Simulation summary

## CaY2Cu6 [#191]
r2SCAN results
atomic volume: 18.5 Å^3/atom

## AgH2Cl4 [#2]
r2SCAN+rVV10 results
electron effective mass: 7.10 m_0

## amorphous Hf47Al25Zr16Ta12 oxide
r2SCAN results
remark: a learned potential made the glass
static relative permittivity: 16.936

## trirutile MgSb2O6(101)/monoclinic Te2O5(001)
r2SCAN+rVV10 results
work per unit area to separate the interface into two free surfaces: 1.57 J/m²
d_min (film–substrate): 1.94 angstrom
interface dipole: 0.496 eV

## Li2ZrGeTe4 [#10]
r2SCAN+rVV10 results
interband absorption onset energy: 0.70 eV
solar absorptance at zero transmittance: 59 %
daylight transmittance of a 10 nm film: 44 %
width of the hyperbolic frequency range: 0.00 eV
interband ε2 averaged over 800–2500 nm: 6.3

## La4O3N [#221]
r2SCAN results
La 5d PDOS per atom integrated over occupied states: 1.6
EF-referenced center of mass of the occupied La 5d partial DOS: -3.14 eV
La 4f PDOS per atom integrated over occupied states: 0.2
EF-referenced center of mass of the occupied La 4f partial DOS: -2.87 eV
O 2p PDOS per atom integrated over occupied states: 4.7
EF-referenced center of mass of the occupied O 2p partial DOS: -5.23 eV

## Li2Sr6Cr2ON8 [#2]
r2SCAN results
nearest-neighbour Cr–N distance: 1.73 angstrom
nearest-neighbour Li–O distance: 1.96 angstrom
nearest-neighbour Sr–O distance: 2.43 angstrom
nearest-neighbour Sr–N distance: 2.55 angstrom

## CaMo2O7 [P21]
r2SCAN results
remark: signs depend on the cell's orientation
linear electrooptic coefficient r61 (electronic only): 0.20 pm/V
linear electrooptic coefficient r43 (electronic only): -0.01 pm/V
linear electrooptic coefficient r12 (electronic only): 0.19 pm/V
linear electrooptic coefficient r63 (electronic only): -0.05 pm/V
linear electrooptic coefficient r22 (electronic only): 0.03 pm/V
linear electrooptic coefficient r41 (electronic only): -0.06 pm/V